Simulation summary

| Compound | Symmetry | Method | Result |
|---|---|---|---|
| CdCuZn2Se4 | I-42m | PET-OMat-S (machine-learned potential) | cell volume V 387.8 Å³; number of formula units Z 2; volume per atom 24.24 Å³ |
| NiPtAg2Cu4 | P4/mmm | PET-OMat-S (machine-learned potential) | unit cell volume 217.4 Å³; number of atoms in the cell 16; volume per atom 13.58 Å³ |
| joegoldsteinite (MnCr2S4) | - | r2SCAN+rVV10 | volume of the unit cell (56 atoms) 1020 Å³ |
| FePt9Cu2 | P4/mmm | DFT-PBEsol | unit-cell volume (12 atoms) 170.4 Å³ |
| InAlAs2 | Pmc2_1 | DFT-PBEsol | unit cell volume 202.4 Å³; number of formula units Z 2 |
| ZrNbCN | P2_1/m | DFT-r2SCAN | conventional cell volume (8 atoms) 94.05 Å³ |
| Ba16GeO17 | P2_1/m | r2SCAN+rVV10 | cell volume 1418 Å³; number of atoms in the cell 68 |
| NiGe | P2_13 | DFT-PBEsol | unit cell volume 101.1 Å³; number of atoms in the cell 8 |
| Ba2La2O2S3 | C2/m | DFT (LDA) | cell volume V (18 atoms) 436.6 Å³; volume per atom 24.25 Å³ |
| CaLaIrZn | Amm2 | PET-MAD-S 1.6 (machine-learned potential) | volume of the unit cell (Z = 2) 194.7 Å³; volume per atom 24.33 Å³ |
| TaWN | P4/nmm | DFT-r2SCAN | volume of the conventional unit cell 74.90 Å³; number of atoms in the cell 6; volume per atom 12.48 Å³ |
| Ru2Ir | Immm | DFT-PBE | unit cell volume (Z = 2) 84.15 Å³ |